Computed values

r²SCAN predicts that Hf2CCl2 (P-3m1, No. 164) has a smallest eigenvalue of the plasma frequency tensor of 0.23 eV, a median-to-maximum ratio of the plasma frequencies along the three principal axes of 1, a solar absorptance of a flat surface of 50 %, a daylight transmittance at a film thickness of 200 nm of 5 %, a LSPR quality factor −ε′/ε″ (λ = 555 nm) of 0.00 and a reflectance at 555 nm of 41 %.